CaCu5-type LaNi5 in P6/mmm
functional: r²SCAN
total magnetic moment: 1.71 μB/formula unit

Zr4Au2C3 in P4/mmm
functional: r²SCAN
remark: the magnetic order is undecided
total magnetic moment: 0.6 μB/formula unit

RbOH in P2_1/m
functional: r²SCAN
total magnetic moment: 0.00 μB/formula unit

CuSnP in P-3m1
functional: r2SCAN+rVV10
total magnetic moment: 0.00 μB/formula unit